Computed values

formula; space group; experimental value; method; result
InAlS3; Cmc21; -; r²SCAN+rVV10; "gap slope with pressure 4.2 meV/GPa; calculated gap slope with log volume -0.14 eV; calculated least direct gap slope with log volume 0.22 eV; hydrostatic bulk modulus 33.4 GPa"
YO2; P-1; -; DFT-r2SCAN; "gap slope with pressure -13.5 meV/GPa; calculated gap slope with log volume 1.77 eV; calculated least direct gap slope with log volume 1.49 eV; log moment slope with log volume 0.03; hydrostatic bulk modulus 130 GPa"
PbTiO3; C2/m; PbTiO3 (P4mm): bulk modulus 81.56 GPa; r²SCAN+rVV10; "gap slope with pressure 3.9 meV/GPa; calculated gap slope with log volume -0.27 eV; calculated least direct gap slope with log volume 3.94 eV; hydrostatic bulk modulus 70.6 GPa"
Li2SnTeO6; Pnn2; -; DFT-r2SCAN; "gap slope with pressure 57.3 meV/GPa; calculated gap slope with log volume -6.07 eV; calculated least direct gap slope with log volume -6.07 eV; hydrostatic bulk modulus 106 GPa"
high-temperature tetragonal La2NiO4; -; -; r²SCAN+U; "gap slope with pressure -34.6 meV/GPa; calculated gap slope with log volume 5.52 eV; calculated least direct gap slope with log volume 4.65 eV; log moment slope with log volume 0.11; hydrostatic bulk modulus 159 GPa"
TlReO2F4; P-421m; -; r²SCAN+rVV10; "gap slope with pressure -161 meV/GPa; calculated gap slope with log volume 1.34 eV; calculated least direct gap slope with log volume 0.91 eV; hydrostatic bulk modulus 8.3 GPa"
AsSeS; P21; -; r²SCAN+rVV10; "gap slope with pressure -191 meV/GPa; calculated gap slope with log volume 2.39 eV; calculated least direct gap slope with log volume 2.46 eV; hydrostatic bulk modulus 12.5 GPa"
ordered CaTe0.2Se0.8; I4/m; -; r²SCAN+rVV10; "gap slope with pressure -50.4 meV/GPa; calculated gap slope with log volume 2.55 eV; calculated least direct gap slope with log volume 1.76 eV; hydrostatic bulk modulus 50.6 GPa"